dinickel phosphide (Ni<sub>2</sub>P) (space group Pnma, #62) was studied in r²SCAN, where its imaginary part of the interband dielectric function at 0.5 eV equals 55, its imaginary part of the interband dielectric function at 0.75 eV equals 23, its imaginary part of the interband dielectric function at 1 eV equals 21, its imaginary part of the interband dielectric function at 1.25 eV equals 23, its imaginary part of the interband dielectric function at 1.5 eV equals 21 and its imaginary part of the interband dielectric function at 2 eV equals 17.

AuCuRhMg<sub>3</sub>Y<sub>3</sub> (space group P-6, #174) was studied in r²SCAN, where its imaginary part of the interband dielectric function at 3 eV equals 9.8 and its imaginary part of the interband dielectric function at 5 eV equals 4.8.

Fe<sub>4</sub>WMg (space group F-43m, #216) was studied in r²SCAN, where its imaginary part of the interband dielectric function at 3 eV equals 20 and its imaginary part of the interband dielectric function at 5 eV equals 7.9.

Within r²SCAN, SnMgLa<sub>2</sub>C (space group P4/mmm, #123) is found to have an imaginary part of the interband dielectric function at 0.5 eV of 28, an imaginary part of the interband dielectric function at 0.75 eV of 22, an imaginary part of the interband dielectric function at 1 eV of 16, an imaginary part of the interband dielectric function at 1.25 eV of 17, an imaginary part of the interband dielectric function at 1.5 eV of 17 and an imaginary part of the interband dielectric function at 2 eV of 14.

Within r²SCAN, Sc7Ir2Se2 (space group Imm2) is found to have an imaginary part of the interband dielectric function at 3 eV of 10 and an imaginary part of the interband dielectric function at 5 eV of 8.0.

Within r²SCAN+rVV10, bismuth antimonide (BiSb) (space group P2/m, #10) is found to have an imaginary part of the interband dielectric function at 0.5 eV of 75, an imaginary part of the interband dielectric function at 0.75 eV of 59, an imaginary part of the interband dielectric function at 1 eV of 58, an imaginary part of the interband dielectric function at 1.25 eV of 63, an imaginary part of the interband dielectric function at 1.5 eV of 50 and an imaginary part of the interband dielectric function at 2 eV of 43.

Within r²SCAN, In<sub>5</sub>Pt<sub>2</sub>La<sub>4</sub> (space group P2/m, #10) is found to have an imaginary part of the interband dielectric function at 3 eV of 11 and an imaginary part of the interband dielectric function at 5 eV of 7.4.

Within r²SCAN, HfCuGaGe (space group P4/nmm) is found to have an imaginary part of the interband dielectric function at 3 eV of 17 and an imaginary part of the interband dielectric function at 5 eV of 12.

Within r²SCAN, Mn<sub>3</sub>CrW<sub>2</sub> (space group R-3m, #166) is found to have an imaginary part of the interband dielectric function at 0.5 eV of 64, an imaginary part of the interband dielectric function at 0.75 eV of 47, an imaginary part of the interband dielectric function at 1 eV of 39, an imaginary part of the interband dielectric function at 1.25 eV of 34, an imaginary part of the interband dielectric function at 1.5 eV of 33 and an imaginary part of the interband dielectric function at 2 eV of 34.

AgSe<sub>2</sub> (space group Pnnm, #58) was studied in r²SCAN, where its imaginary part of the interband dielectric function at 3 eV equals 4.8 and its imaginary part of the interband dielectric function at 5 eV equals 6.2.

TaZr<sub>4</sub>Sc<sub>3</sub>N<sub>8</sub> (space group R-3m, #166) was studied in r²SCAN, where its imaginary part of the interband dielectric function at 3 eV equals 1.5 and its imaginary part of the interband dielectric function at 5 eV equals 5.4.

Ru<sub>4</sub>Sc<sub>5</sub>Ge (space group P4/mmm, #123) was studied in r²SCAN, where its imaginary part of the interband dielectric function at 3 eV equals 15 and its imaginary part of the interband dielectric function at 5 eV equals 12.